Task: estimate the r2SCAN with spin–orbit coupling result for electrons in CaSbAsO6 (P-31c).
Answer: Seebeck coefficient (1e+18 cm⁻³ doping, 600 K) -480 uV/K, Seebeck coefficient (1e+19 cm⁻³ doping, 600 K) -286 uV/K and Seebeck coefficient (1e+20 cm⁻³ doping, 600 K) -117 uV/K

Task: estimate the r2SCAN with spin–orbit coupling result for holes in Hf2ZrPt4Sb4 (I-42m) (remark: The undoped crystal's own electrons and holes change the coefficient by 10 μV/K or more up to 10¹⁸ per cm³ at 900 K, and the second set's often at heavier doping and lower temperature too. Those values hang on the gap, and on giving electrons and holes the same relaxation time. HSE06 gives these bands a gap of 1.33 eV).
Answer: Seebeck coefficient (1e+18 cm⁻³ doping, 600 K) 643 uV/K, Seebeck coefficient (1e+19 cm⁻³ doping, 600 K) 446 uV/K, Seebeck coefficient (1e+20 cm⁻³ doping, 600 K) 259 uV/K and Seebeck coefficient (1e+21 cm⁻³ doping, 600 K) 104 uV/K

Task: estimate the r2SCAN with spin–orbit coupling result for holes in Cs-Ga compound CsGa7 (R-3m) (remark: The undoped crystal's own electrons and holes change the coefficient by 10 μV/K or more up to 10²⁰ per cm³ at 300 K, up to 10²⁰ at 600 K and up to 10²⁰ at 900 K, and the second set's often at heavier doping and lower temperature too. Those values, of which some even have their sign reversed, hang on the overlap, and on giving electrons and holes the same relaxation time. r2SCAN can close a real gap. HSE06 gives these bands no gap).
Answer: Seebeck coefficient (1e+18 cm⁻³ doping, 600 K) -43 uV/K, Seebeck coefficient (1e+19 cm⁻³ doping, 600 K) -43 uV/K, Seebeck coefficient (1e+20 cm⁻³ doping, 600 K) -44 uV/K and Seebeck coefficient (1e+21 cm⁻³ doping, 600 K) 1 uV/K

Task: estimate the r2SCAN with spin–orbit coupling result for holes in ZnSiN2 (I-42d).
Answer: Seebeck coefficient (1e+18 cm⁻³ doping, 600 K) 771 uV/K, Seebeck coefficient (1e+19 cm⁻³ doping, 600 K) 573 uV/K, Seebeck coefficient (1e+20 cm⁻³ doping, 600 K) 377 uV/K and Seebeck coefficient (1e+21 cm⁻³ doping, 600 K) 199 uV/K

Q: What does r2SCAN with spin–orbit coupling give for electrons as charge carriers in BiSbTe2S (R3m) (remark: The undoped crystal's own electrons and holes change the coefficient by 10 μV/K or more up to 10¹⁸ per cm³ at 300 K, up to 10¹⁹ at 600 K and up to 10¹⁹ at 900 K, and the second set's often at heavier doping and lower temperature too. Those values hang on the gap, and on giving electrons and holes the same relaxation time. r2SCAN usually makes a gap too narrow. HSE06 gives these bands a gap of 0.05 eV)?
A: The Seebeck coefficient (1e+18 cm⁻³ doping, 600 K) is -72 uV/K, the Seebeck coefficient (1e+19 cm⁻³ doping, 600 K) is -165 uV/K and the Seebeck coefficient (1e+20 cm⁻³ doping, 600 K) is -88 uV/K.

Task: estimate the r2SCAN with spin–orbit coupling result for holes in titanium oxide TiO2 (Pnma).
Answer: Seebeck coefficient (1e+18 cm⁻³ doping, 600 K) 814 uV/K, Seebeck coefficient (1e+19 cm⁻³ doping, 600 K) 616 uV/K, Seebeck coefficient (1e+20 cm⁻³ doping, 600 K) 418 uV/K and Seebeck coefficient (1e+21 cm⁻³ doping, 600 K) 225 uV/K

Task: estimate the HSE06 with spin–orbit coupling result for holes in TaVO5 (P4/n).
Answer: Seebeck coefficient (1e+18 cm⁻³ doping, 600 K) 799 uV/K, Seebeck coefficient (1e+19 cm⁻³ doping, 600 K) 601 uV/K, Seebeck coefficient (1e+20 cm⁻³ doping, 600 K) 402 uV/K and Seebeck coefficient (1e+21 cm⁻³ doping, 600 K) 205 uV/K

Task: estimate the HSE06 with spin–orbit coupling result for holes in Ca4Mg[B4O6(OH)6](CO3)2 (C2/m) (remark: The holes are so heavy that they may hop rather than move in bands, which the calculation assumes).
Answer: Seebeck coefficient (1e+18 cm⁻³ doping, 600 K) 773 uV/K, Seebeck coefficient (1e+19 cm⁻³ doping, 600 K) 575 uV/K, Seebeck coefficient (1e+20 cm⁻³ doping, 600 K) 377 uV/K and Seebeck coefficient (1e+21 cm⁻³ doping, 600 K) 182 uV/K

Q: What does r2SCAN with spin–orbit coupling give for holes in Sr(HSeO3)2 (P-1)?
A: The Seebeck coefficient (1e+18 cm⁻³ doping, 600 K) is 722 uV/K, the Seebeck coefficient (1e+19 cm⁻³ doping, 600 K) is 524 uV/K, the Seebeck coefficient (1e+20 cm⁻³ doping, 600 K) is 327 uV/K and the Seebeck coefficient (1e+21 cm⁻³ doping, 600 K) is 142 uV/K.

Task: estimate the HSE06 with spin–orbit coupling result for electrons as charge carriers in cesium platinum carbide Cs2PtC2 (P-3m1).
Answer: Seebeck coefficient (1e+18 cm⁻³ doping, 600 K) -557 uV/K, Seebeck coefficient (1e+19 cm⁻³ doping, 600 K) -363 uV/K, Seebeck coefficient (1e+20 cm⁻³ doping, 600 K) -203 uV/K and Seebeck coefficient (1e+21 cm⁻³ doping, 600 K) -93 uV/K

Task: estimate the r2SCAN with spin–orbit coupling result for electrons in Ca3WO6 (C2/m).
Answer: Seebeck coefficient (1e+18 cm⁻³ doping, 600 K) -716 uV/K, Seebeck coefficient (1e+19 cm⁻³ doping, 600 K) -517 uV/K, Seebeck coefficient (1e+20 cm⁻³ doping, 600 K) -321 uV/K and Seebeck coefficient (1e+21 cm⁻³ doping, 600 K) -139 uV/K

Task: estimate the r2SCAN with spin–orbit coupling result for electrons as charge carriers in Ag3WO3F3 (R3).
Answer: Seebeck coefficient (1e+18 cm⁻³ doping, 600 K) -538 uV/K, Seebeck coefficient (1e+19 cm⁻³ doping, 600 K) -341 uV/K, Seebeck coefficient (1e+20 cm⁻³ doping, 600 K) -159 uV/K and Seebeck coefficient (1e+21 cm⁻³ doping, 600 K) -48 uV/K

Q: What does r2SCAN with spin–orbit coupling give for electrons in Ca2(CN2)F2 (P-3m1)?
A: The Seebeck coefficient (1e+18 cm⁻³ doping, 600 K) is -544 uV/K, the Seebeck coefficient (1e+19 cm⁻³ doping, 600 K) is -347 uV/K, the Seebeck coefficient (1e+20 cm⁻³ doping, 600 K) is -165 uV/K and the Seebeck coefficient (1e+21 cm⁻³ doping, 600 K) is -39 uV/K.

Q: What does r2SCAN with spin–orbit coupling give for holes in bismuth copper oxide BiCuO3 (Pnma) (remark: The undoped crystal's own electrons and holes change the coefficient by 10 μV/K or more up to 10¹⁸ per cm³ at 600 K and up to 10²⁰ at 900 K, and the second set's often at heavier doping and lower temperature too. Those values, of which some even have their sign reversed, hang on the gap, and on giving electrons and holes the same relaxation time. r2SCAN usually makes a gap too narrow)?
A: The Seebeck coefficient (1e+18 cm⁻³ doping, 600 K) is 517 uV/K, the Seebeck coefficient (1e+19 cm⁻³ doping, 600 K) is 573 uV/K, the Seebeck coefficient (1e+20 cm⁻³ doping, 600 K) is 378 uV/K and the Seebeck coefficient (1e+21 cm⁻³ doping, 600 K) is 184 uV/K.

Task: estimate the HSE06 with spin–orbit coupling result for holes in lanthanum rhodium oxide La3RhO6 (R-3) (remark: The holes are so heavy that they may hop rather than move in bands, which the calculation assumes).
Answer: Seebeck coefficient (1e+18 cm⁻³ doping, 600 K) 771 uV/K, Seebeck coefficient (1e+19 cm⁻³ doping, 600 K) 573 uV/K, Seebeck coefficient (1e+20 cm⁻³ doping, 600 K) 374 uV/K and Seebeck coefficient (1e+21 cm⁻³ doping, 600 K) 173 uV/K

Task: estimate the HSE06 with spin–orbit coupling result for electrons in La2MgPdO6 (P21/c).
Answer: Seebeck coefficient (1e+18 cm⁻³ doping, 600 K) -729 uV/K, Seebeck coefficient (1e+19 cm⁻³ doping, 600 K) -531 uV/K, Seebeck coefficient (1e+20 cm⁻³ doping, 600 K) -334 uV/K and Seebeck coefficient (1e+21 cm⁻³ doping, 600 K) -149 uV/K

Task: estimate the HSE06 with spin–orbit coupling result for electrons as charge carriers in ordered Ga0.75Al0.25N (Cm).
Answer: Seebeck coefficient (1e+18 cm⁻³ doping, 600 K) -397 uV/K, Seebeck coefficient (1e+19 cm⁻³ doping, 600 K) -207 uV/K and Seebeck coefficient (1e+20 cm⁻³ doping, 600 K) -67 uV/K

Q: What does HSE06 with spin–orbit coupling give for electrons as charge carriers in ScIn(BO3)2 (R-3)?
A: The Seebeck coefficient (1e+18 cm⁻³ doping, 600 K) is -532 uV/K, the Seebeck coefficient (1e+19 cm⁻³ doping, 600 K) is -335 uV/K, the Seebeck coefficient (1e+20 cm⁻³ doping, 600 K) is -158 uV/K and the Seebeck coefficient (1e+21 cm⁻³ doping, 600 K) is -83 uV/K.

Q: What does HSE06 with spin–orbit coupling give for holes in strontium yttrium aluminum oxide SrYAl3O7 (Cmm2) (remark: The holes are so heavy that they may hop rather than move in bands, which the calculation assumes)?
A: The Seebeck coefficient (1e+18 cm⁻³ doping, 600 K) is 778 uV/K, the Seebeck coefficient (1e+19 cm⁻³ doping, 600 K) is 580 uV/K, the Seebeck coefficient (1e+20 cm⁻³ doping, 600 K) is 382 uV/K and the Seebeck coefficient (1e+21 cm⁻³ doping, 600 K) is 191 uV/K.

Task: estimate the HSE06 with spin–orbit coupling result for electrons in La3AlS6 (Cmc21).
Answer: Seebeck coefficient (1e+18 cm⁻³ doping, 600 K) -610 uV/K, Seebeck coefficient (1e+19 cm⁻³ doping, 600 K) -412 uV/K, Seebeck coefficient (1e+20 cm⁻³ doping, 600 K) -221 uV/K and Seebeck coefficient (1e+21 cm⁻³ doping, 600 K) -67 uV/K

Task: estimate the r2SCAN with spin–orbit coupling result for holes in lanthanum vanadium oxide LaVO4 (P4/nbm).
Answer: Seebeck coefficient (1e+18 cm⁻³ doping, 600 K) 843 uV/K, Seebeck coefficient (1e+19 cm⁻³ doping, 600 K) 645 uV/K, Seebeck coefficient (1e+20 cm⁻³ doping, 600 K) 446 uV/K and Seebeck coefficient (1e+21 cm⁻³ doping, 600 K) 250 uV/K

Q: What does r2SCAN with spin–orbit coupling give for electrons in Na3TlO2 (Pnma)?
A: The Seebeck coefficient (1e+18 cm⁻³ doping, 600 K) is -616 uV/K, the Seebeck coefficient (1e+19 cm⁻³ doping, 600 K) is -418 uV/K, the Seebeck coefficient (1e+20 cm⁻³ doping, 600 K) is -224 uV/K and the Seebeck coefficient (1e+21 cm⁻³ doping, 600 K) is -65 uV/K.

Task: estimate the r2SCAN with spin–orbit coupling result for holes in TbO(OH) (P21/m).
Answer: Seebeck coefficient (1e+18 cm⁻³ doping, 600 K) 690 uV/K, Seebeck coefficient (1e+19 cm⁻³ doping, 600 K) 492 uV/K, Seebeck coefficient (1e+20 cm⁻³ doping, 600 K) 297 uV/K and Seebeck coefficient (1e+21 cm⁻³ doping, 600 K) 128 uV/K

Q: What does HSE06 with spin–orbit coupling give for electrons in CrO3 (Ama2) (remark: The electrons are so heavy that they may hop rather than move in bands, which the calculation assumes)?
A: The Seebeck coefficient (1e+18 cm⁻³ doping, 600 K) is -842 uV/K, the Seebeck coefficient (1e+19 cm⁻³ doping, 600 K) is -643 uV/K, the Seebeck coefficient (1e+20 cm⁻³ doping, 600 K) is -445 uV/K and the Seebeck coefficient (1e+21 cm⁻³ doping, 600 K) is -245 uV/K.

Task: estimate the r2SCAN with spin–orbit coupling result for holes in calcium zinc tungsten nitride Ca2ZnWN4 (Pmn2_1) (remark: The holes are so heavy that they may hop rather than move in bands, which the calculation assumes).
Answer: Seebeck coefficient (1e+18 cm⁻³ doping, 600 K) 838 uV/K, Seebeck coefficient (1e+19 cm⁻³ doping, 600 K) 640 uV/K, Seebeck coefficient (1e+20 cm⁻³ doping, 600 K) 442 uV/K and Seebeck coefficient (1e+21 cm⁻³ doping, 600 K) 246 uV/K

Q: What does r2SCAN with spin–orbit coupling give for holes in BaTe (Pm-3m) (remark: The undoped crystal's own electrons and holes change the coefficient by 10 μV/K or more up to 10¹⁸ per cm³ at 900 K, and the second set's often at heavier doping and lower temperature too. Those values hang on the gap, and on giving electrons and holes the same relaxation time. r2SCAN usually makes a gap too narrow. HSE06 gives these bands a gap of 1.42 eV)?
A: The Seebeck coefficient (1e+18 cm⁻³ doping, 600 K) is 602 uV/K, the Seebeck coefficient (1e+19 cm⁻³ doping, 600 K) is 405 uV/K, the Seebeck coefficient (1e+20 cm⁻³ doping, 600 K) is 221 uV/K and the Seebeck coefficient (1e+21 cm⁻³ doping, 600 K) is 91 uV/K.

Q: What does HSE06 with spin–orbit coupling give for electrons as charge carriers in gold indium sulfide AuIn5S8 (F-43m)?
A: The Seebeck coefficient (1e+18 cm⁻³ doping, 600 K) is -306 uV/K, the Seebeck coefficient (1e+19 cm⁻³ doping, 600 K) is -142 uV/K and the Seebeck coefficient (1e+20 cm⁻³ doping, 600 K) is -44 uV/K.

Q: What does HSE06 with spin–orbit coupling give for electrons as charge carriers in Cu2CdGeTeS3 (Cm)?
A: The Seebeck coefficient (1e+18 cm⁻³ doping, 600 K) is -358 uV/K, the Seebeck coefficient (1e+19 cm⁻³ doping, 600 K) is -179 uV/K and the Seebeck coefficient (1e+20 cm⁻³ doping, 600 K) is -87 uV/K.

Q: What does r2SCAN with spin–orbit coupling give for electrons as charge carriers in barium tantalum fluoride BaTaF7 (P2_1/m) (remark: The electrons are so heavy that they may hop rather than move in bands, which the calculation assumes)?
A: The Seebeck coefficient (1e+18 cm⁻³ doping, 600 K) is -823 uV/K, the Seebeck coefficient (1e+19 cm⁻³ doping, 600 K) is -625 uV/K, the Seebeck coefficient (1e+20 cm⁻³ doping, 600 K) is -426 uV/K and the Seebeck coefficient (1e+21 cm⁻³ doping, 600 K) is -225 uV/K.

Q: What does r2SCAN with spin–orbit coupling give for electrons as charge carriers in zabuyelite (Li2CO3)?
A: The Seebeck coefficient (1e+18 cm⁻³ doping, 600 K) is -697 uV/K, the Seebeck coefficient (1e+19 cm⁻³ doping, 600 K) is -499 uV/K, the Seebeck coefficient (1e+20 cm⁻³ doping, 600 K) is -302 uV/K and the Seebeck coefficient (1e+21 cm⁻³ doping, 600 K) is -119 uV/K.

Task: estimate the r2SCAN with spin–orbit coupling result for holes in Ge2OF4 (Cc) (remark: The holes are so heavy that they may hop rather than move in bands, which the calculation assumes).
Answer: Seebeck coefficient (1e+18 cm⁻³ doping, 600 K) 788 uV/K, Seebeck coefficient (1e+19 cm⁻³ doping, 600 K) 590 uV/K, Seebeck coefficient (1e+20 cm⁻³ doping, 600 K) 392 uV/K and Seebeck coefficient (1e+21 cm⁻³ doping, 600 K) 199 uV/K

Q: What does r2SCAN with spin–orbit coupling give for electrons as charge carriers in VOF3 (P2_1/c) (remark: The electrons are so heavy that they may hop rather than move in bands, which the calculation assumes)?
A: The Seebeck coefficient (1e+18 cm⁻³ doping, 600 K) is -833 uV/K, the Seebeck coefficient (1e+19 cm⁻³ doping, 600 K) is -634 uV/K, the Seebeck coefficient (1e+20 cm⁻³ doping, 600 K) is -436 uV/K and the Seebeck coefficient (1e+21 cm⁻³ doping, 600 K) is -234 uV/K.